Computed values

r2SCAN predicts that Mo₂Fe₃Ni in P6₃/mmc has an energy above hull of 150 meV/atom, a cohesive energy of 4.88 eV/atom, a states at Fermi level of 1.06 per eV per atom, an unenhanced Sommerfeld coefficient of 14.94 mJ/(mol K²) and a density of 9.22 g/cm³.
r2SCAN+rVV10 predicts that CaYAuTe₃ in C2/m has an energy above hull of 79 meV/atom, a cohesive energy of 4.26 eV/atom, a states at Fermi level of 0.02 per eV per atom, an unenhanced Sommerfeld coefficient of 0.30 mJ/(mol K²), a density of 6.63 g/cm³ and a formation energy with spin-orbit coupling of -1.267 eV/atom.
r2SCAN+rVV10 predicts that SnBiAsS in Pmm2 has an energy above hull of 75 meV/atom, a cohesive energy of 3.25 eV/atom, a states at Fermi level of 0.06 per eV per atom, an unenhanced Sommerfeld coefficient of 0.60 mJ/(mol K²), a density of 6.92 g/cm³ and a formation energy with spin-orbit coupling of -0.173 eV/atom.
r2SCAN gives cubic dititanium carbide (Ti2C) an energy above hull of 5 meV/atom, a cohesive energy of 6.41 eV/atom, a states at Fermi level of 0.38 per eV per atom, an unenhanced Sommerfeld coefficient of 2.67 mJ/(mol K²) and a density of 4.47 g/cm³.
r2SCAN gives Ta₄Cr₂C₃As₃ in C2/c an energy above hull of 116 meV/atom, a cohesive energy of 6.33 eV/atom, a states at Fermi level of 0.33 per eV per atom, an unenhanced Sommerfeld coefficient of 9.2 mJ/(mol K²), a density of 11.11 g/cm³ and a formation energy with spin-orbit coupling of -0.469 eV/atom.
r2SCAN+rVV10 gives Ca₃YSb₂ in Immm an energy above hull of 53 meV/atom, a cohesive energy of 3.77 eV/atom, a states at Fermi level of 0.45 per eV per atom, an unenhanced Sommerfeld coefficient of 6.36 mJ/(mol K²), a density of 4.08 g/cm³ and a formation energy with spin-orbit coupling of -1.002 eV/atom.
r2SCAN gives Mg₂Ag₂Al in C2/c an energy above hull of 46 meV/atom, a cohesive energy of 2.68 eV/atom, a states at Fermi level of 0.26 per eV per atom, an unenhanced Sommerfeld coefficient of 3.00 mJ/(mol K²) and a density of 5.38 g/cm³.
r2SCAN predicts that CaNi₄Ga₆ in P-6m2 has an energy above hull of 70 meV/atom, a cohesive energy of 3.83 eV/atom, a states at Fermi level of 0.34 per eV per atom, an unenhanced Sommerfeld coefficient of 8.7 mJ/(mol K²) and a density of 7.14 g/cm³.